Computed values

According to r2SCAN, Zr3C2Te in R-3m has a total magnetic moment of 0.00 μB per formula unit.
According to r2SCAN, Ba4Cu3MnO12 in Im-3m has a total magnetic moment of 0.00 μB per formula unit.
At the r2SCAN+rVV10 level, CaRa2Br6 in I4/m shows a total magnetic moment of 0.00 μB per formula unit.
At the r2SCAN+rVV10 level, Ge5Se4S in Cm shows a total magnetic moment of 0.00 μB per formula unit.